Crystal, Space group, System, Method, Remark, Result
Al2TeS4, "I4/m, No. 87", -, r2SCAN meta-GGA, -, energy above hull 21 meV/atom; cohesive energy 3.91 eV/atom; density 3.07 g/cm³; formation energy with spin-orbit coupling -0.869 eV/atom
C11H14O2S, "P21, No. 4", -, r²SCAN+rVV10, -, mean Bader basin volume (C) 9.7 Å³; mean Bader basin volume (H) 6.2 Å³; mean Bader basin volume (O) 16.4 Å³; mean Bader basin volume (S) 16.9 Å³
Pd14AuSb, "Amm2, No. 38", -, r2SCAN meta-GGA, -, "electrons per atom (filled shells, Pd 4d) 9.3; band centre from the Fermi level (filled shells, Pd 4d) -2.45 eV; electrons per atom (filled shells, Au 5d) 9.7; band centre from the Fermi level (filled shells, Au 5d) -4.53 eV; electrons per atom (filled shells, Sb 5s) 1.6; band centre from the Fermi level (filled shells, Sb 5s) -10.22 eV"
MnFe2F8(101) surface, "I-42m, No. 121", 8.7-Å-thick slab, BEEF-vdW, not the ground state; doubtful: the result may owe much to the strain of another method's geometry, magnetic moment 1.34 μB per atom
Sr2CuWO6, I4/m, "(100) surface, 10.7 Å film", HSE06 hybrid DFT, -, largest spin moment on one atom 0.744 μB
Y2Rh6SiB, "Fm-3m, No. 225", -, r2SCAN meta-GGA, -, nearest neighbours (Rh–B) 2.05 Å; nearest neighbours (Rh–Si) 2.25 Å; nearest neighbours (Y–Rh) 3.04 Å
Lu on Ga2AsSb(110), -, -, r²SCAN with HSE06 band edges, this method failed a lab check: a barrier's change between two contacts on one III–V crystal; this method failed a lab check: a barrier's change between two nitrides or other such compounds on Si or Ge, electron barrier 0.04 eV; hole barrier 0.37 eV
KAgO(110) with an AlInN2(110) [wurtzite (10-10)] overlayer, -, -, r²SCAN+rVV10 with HSE06 band edges, -, valence offset (film less substrate) 1.71 eV; conduction offset (film less substrate) 1.27 eV
NiP4, "P21/c, No. 14", -, r2SCAN meta-GGA, -, elastic constant (C46) -5.3 GPa
LiTiPdGa, "F-43m, No. 216", -, BEEF-vdW, -, elastic constant C44 99.68 GPa; Poisson's ratio (Hill average) 0.281; longitudinal speed of sound in a polycrystal 5.336 km/s; transverse speed of sound in a polycrystal 2.944 km/s; elastic Debye temperature 399.6 K
CsClF6, R-3, -, r2SCAN meta-GGA, without LO-TO splitting, highest zone-center phonon 579 cm⁻¹
Mg4Zn3, "P63/m, No. 176", -, r2SCAN meta-GGA, -, mean Bader charge (Mg) 1.38 e; mean Bader charge (Zn) -1.84 e